PET-OMat-S (machine-learned potential) run on hafnium titanium vanadium oxide HfTiV2O8 (Pm) finished: volume of the unit cell (12 atoms) = 212.5 Å³
r2SCAN+rVV10 run on potassium sodium thallium chloride K3NaTl2Cl6 (C2/m) finished: volume of the unit cell = 710.2 Å³, number of formula units Z = 2, volume per atom = 29.59 Å³
HSE06+D3 run on Mo2SSe3 (Cm) finished: volume of the unit cell = 233.3 Å³, number of formula units Z = 2, volume per atom = 19.44 Å³
rVV10 run on lanthanum silver aluminum silicide LaAgAlSi2 (I4mm) finished: volume of the unit cell = 206.5 Å³, number of formula units Z = 2